Calculated properties

When LiI3 (P42/m) is calculated with r2SCAN+D4, the calculated density is 3.71 g/cm3. We ran GW (G₀W₀@PBE) on Al3P2N (Imm2) (remark: doubtful) and found that its theoretical smallest valence-to-conduction band gap at the same k-point is 1.187 eV. When PbLa2S4 (I-42d) is calculated with r2SCAN, of the electrons alone, at long wavelengths, the birefringence is 0.047 and the refractive index n is 2.902. When a freestanding sheet of SnPtS2Se2 (Pm) (2L) is calculated with PBE+D3(BJ), the cleavage energy is 0.5 J/m2. We ran PBEsol, quasi-harmonic to first order on NiSi2AsP2 (Imm2) and found that its α_L (directional mean, 300 K, PBEsol) is 3.7 ppm/°C, its linear thermal expansivity α averaged from 300 K to 1000 K using the PBEsol functional is 4.9 ppm/°C, its thermodynamic Gruneisen parameter γ_th from PBEsol at room temperature is 0.58 and its PBEsol thermal pressure coefficient at room temperature is 1.15 MPa/K. We ran r²SCAN on GeS2 (Pbam) (gap: HSE06, wavelength: 589, thickness: 500) and found that its theoretical Kane parameter E_p for the transition across the lowest direct bandgap is 0.00 eV. When a freestanding sheet of Sn3SSe5 (Cm) (1-layer) is calculated with r2SCAN+D3(BJ), the cleavage energy is 0.3 J/m2. When ScCuS2 (P3m1) (-0.8% uniaxial strain parallel to [0001]) is calculated with GGA-PBEsol, the average electron effective mass is 0.68 m0.